r2SCAN predicts that YRhO3 in C2/c has a main component V_zz of the EFG tensor at Y of 9.07 ×10²¹ V/m² and a η of the EFG at Y of 0.65.
r2SCAN predicts that Pd3Sc3Ge2Si in P-62m, No. 189 has an average imaginary part of the interband relative permittivity (800–2500 nm) of 19.
PBEsol predicts that CuNiRuTa in Pmmm, No. 47 (-2.4% biaxial strain parallel to (001), zero out-of-plane strain) has a lowest optical-branch frequency at the BZ center (negative for an imaginary mode) of 153.5 cm-1.
PBEsol gives AlNiCo2 in P4/mmm, No. 123 (remark: doubtful: the cell and its end members may not have kept one structure) a mixing energy relative to Ni3Al and Co3Al in the Pm-3m structure of 5.330 meV per atom.
r2SCAN predicts that Ni2Cu7Zn3 in I4/mmm has an ε_2 at 3 eV excluding the intraband (Drude) term of 7.1 and an ε_2 at 5 eV excluding the intraband (Drude) term of 8.3.
r²SCAN+U+rVV10 gives V3WO4(PO4)4 in P2 a first-neighbor distance r(P–O) of 1.50 angstrom, a first-neighbor distance r(V–O) of 1.58 angstrom and a first-neighbor distance r(W–O) of 1.72 angstrom.
r2SCAN gives Bi2GaSc6 in P-62m, No. 189 a CIELAB lightness L* of 71, an a* of 8, a b* of 4 and a CIELAB chroma C* of 9.
rev-vdW-DF2 predicts that 3R-CaGe2 in R-3m has a net spin moment of 0.0 μB per atom.
HSE06 predicts that In2Ba2Se5 in Pbca, No. 61 (using the r2SCAN-rVV10 relaxed structure) has a calculated band-gap energy of 2.4 eV.
r2SCAN predicts that HgCs4P2 in R-3m, No. 166 has a lowest optical-branch frequency at the BZ center (negative for an imaginary mode) of 31.46 cm-1, a κ_l,avg (300 K) of 0.661 W m-1 K-1, a κ_ph(300 K) perpendicular to the c axis of 0.678 W m-1 K-1, a c-axis κ_lat at 300 K of 0.627 W m-1 K-1 and a mean phonon thermal conductivity κ_ph at 300 K, excluding phonon-isotope scattering of 0.661 W m-1 K-1.
r2SCAN predicts that Cu8Au2Si in C2/m has a main component V_zz of the EFG tensor at Si of 0.86 ×10²¹ V/m² and a η of the EFG at Si of 0.92.
r2SCAN predicts that TiY3B8 in P6/mmm, No. 191 has a V/N of 11 Å3/atom.
r²SCAN+rVV10 gives Bi4Te3S3 in R3m, No. 160 an average self-force constant of Bi of 86 N/m, an average self-force constant of Te of 86 N/m and an average self-force constant of S of 59 N/m.
PBEsol gives Pt8Co3 in C2/m, No. 12 (lattice fixed to that of Co3Ni8) (remark: doubtful) a net spin moment of 0.5 μB per atom.
r2SCAN gives Ni9Mn2Nb in P4/mmm, No. 123 a V/N of 12 Å3/atom.
r2SCAN gives CsScH2As2O8 in P21/c a distance to the convex hull of 0.0 meV per atom, a cohesive energy E_c of 4.62 eV/atom and a ρ of 3.89 g/cm3.